MoB3 (R-3m)
functional: PBEsol+DMFT
linear specific heat coefficient γ: 1.180 mJ/(mol K²)

Ni<sub>5</sub>Si<sub>3</sub> (P6<sub>3</sub>/mcm)
functional: r²SCAN
energy above hull (E<sub>hull</sub>): 38 meV per atom
cohesive energy of the solid: 5.14 eV/atom
DOS(E<sub>F</sub>): 0.38 per eV per atom
unenhanced Sommerfeld coefficient γ: 7.12 mJ/(mol K²)
density: 7.05 g cm⁻³

amorphous Al40Mg31Si29 oxide
functional: r²SCAN+rVV10
remark: a learned potential made the glass
vibrational entropy at 300 K: 1.72 k_B per atom
E<sub>ZPE</sub>: 91.0 meV per atom

Co<sub>2</sub>CuAl<sub>3</sub> (P4/mmm)
functional: PBEsol+DMFT
linear specific heat coefficient γ: 7.338 mJ/(mol K²)

ReTe<sub>2</sub>Cl<sub>12</sub> (P-1)
functional: r²SCAN+rVV10
heat capacity at constant volume (50 K): 136 J/(mol K)
heat capacity at constant volume (100 K): 240 J/(mol K)
heat capacity at constant volume (200 K): 322 J/(mol K)
heat capacity at constant volume (298 K): 348 J/(mol K)
heat capacity at constant volume (600 K): 368 J/(mol K)
heat capacity at constant volume (1000 K): 372 J/(mol K)

LuInP<sub>2</sub>O<sub>8</sub> (I-4m2)
functional: PET-OMAD-S (machine-learned potential)
orientation-averaged linear thermal expansion coefficient α<sub>L</sub>(300 K): 6.754 ×10⁻⁶ K⁻¹
linear thermal expansion coefficient perpendicular to the c axis at 300 K: 5.756 ×10⁻⁶ K⁻¹
c-axis coefficient of thermal expansion (CTE) at 300 K: 8.751 ×10⁻⁶ K⁻¹
mean Gruneisen parameter ⟨γ⟩ (300 K): 0.872
constant-pressure heat capacity (Cp) at 300 K: 207.2 J/(mol K)
entropy at 298.15 K: 213.0 J/(mol K)

NbBO<sub>4</sub> (I4<sub>1</sub>/amd)
functional: r²SCAN, harmonic, at constant volume
harmonic heat capacity at 298 K by r2SCAN: 88.8 J/(mol K)

InAl<sub>2</sub>P<sub>2</sub>N (Imm2)
functional: PET-OMAD-S (machine-learned potential)
lowest zone-center optical phonon frequency (negative if imaginary): 117.8 cm^-1
orientation-averaged linear thermal expansion coefficient α<sub>L</sub>(300 K): 3.602 ×10⁻⁶ K⁻¹
mean Gruneisen parameter ⟨γ⟩ (300 K): 0.566
constant-pressure heat capacity (Cp) at 300 K: 121.08 J/(mol K)
entropy at 298.15 K: 131.76 J/(mol K)

(10-10)-oriented LaScPd<sub>2</sub>Ga<sub>2</sub> surface (P-3m1), 3.8 Å slab
functional: PBEsol+DMFT
linear specific heat coefficient γ: 16.452 mJ/(mol K²)

HfO(C<sub>2</sub>O<sub>4</sub>) (C2/c)
functional: PET-MAD, harmonic, at constant volume, on a structure that the potential relaxed and DFT didn't
lattice specific heat C<sub>v</sub> at 298 K (harmonic phonons, ML potential): 123.2 J/(mol K)

Rh<sub>3</sub>IrAl<sub>4</sub> (P4/mmm)
functional: PBEsol+DMFT
linear specific heat coefficient γ: 4.864 mJ/(mol K²)

SrCoSi2 (R-3m)
functional: r²SCAN
energy above hull (E<sub>hull</sub>): 58 meV per atom
cohesive energy of the solid: 4.42 eV/atom
DOS(E<sub>F</sub>): 0.48 per eV per atom
unenhanced Sommerfeld coefficient γ: 4.52 mJ/(mol K²)
density: 4.50 g cm⁻³

CaPdBi (F-43m)
functional: r²SCAN
lowest zone-center optical phonon frequency (negative if imaginary): 95.27 cm^-1
orientation-averaged linear thermal expansion coefficient α<sub>L</sub>(300 K): 16.79 ×10⁻⁶ K⁻¹
mean Gruneisen parameter ⟨γ⟩ (300 K): 1.996
constant-pressure heat capacity (Cp) at 300 K: 76.29 J/(mol K)
entropy at 298.15 K: 131.70 J/(mol K)

CoO2 (R-3m)
functional: PBEsol+DMFT
linear specific heat coefficient γ: 20.880 mJ/(mol K²)

Fe<sub>4</sub>Ni<sub>5</sub>Zn (Pmmm)
functional: r²SCAN
energy above hull (E<sub>hull</sub>): 20 meV per atom
cohesive energy of the solid: 4.45 eV/atom
DOS(E<sub>F</sub>): 0.51 per eV per atom
unenhanced Sommerfeld coefficient γ: 12.1 mJ/(mol K²)
density: 8.57 g cm⁻³

ZrTiFe<sub>2</sub>Ir<sub>2</sub>Ga<sub>2</sub> (P-4m2)
functional: PBEsol+DMFT
linear specific heat coefficient γ: 2.592 mJ/(mol K²)